ThMn₂GaC (Cmcm, orthorhombic) / r²SCAN / density: 8.56 g/cm³ / energy above competing phases: -30 meV/atom / cohesive energy: 4.96 eV/atom / states at Fermi level: 0.43 per eV per atom
K₂FeAuF₆ (Fm3̄m, cubic) / r²SCAN+U / computed band gap: 1.47 eV